With r2SCAN, we obtain for Sr2MgReO6 (C2/m, No. 12) a calculated band gap E_g of 0.00 eV. Calculations on niobium gallium carbide MAX phase (P6_3/mmc, No. 194) (uniaxial strain ∥ [0001]: +1%, transverse dimensions constant) with HISS+SOC yield a calculated band gap E_g of 0.00 eV. With HSE06, we obtain for Sc2S (Pnma, No. 62) a calculated band gap E_g of 0.00 eV. With PBEsol, we obtain for ScSe2 (Pma2, No. 28) (at the lattice parameters of LaSe2) a calculated band gap E_g of 0.00 eV.